First-principles data

cubic CsPbBr3(100)/tetragonal BaTiO3(100) / r²SCAN+rVV10 with HSE06 band edges / valence band offset ΔEv (positive if lower in BaTiO3) 3.02 eV / conduction band offset ΔEc (positive if lower in BaTiO3) 0.761 eV
GaAl3P3As (space group Pm) / DFT-PBEsol / lattice parameter along the a axis 6.755 Å / b lattice parameter 3.900 Å / unit cell dimension c 6.755 Å / calculated density 3.152 g/cm³ / average nearest-neighbor distance 2.376 Å / β (conventional cell) 109.5 degrees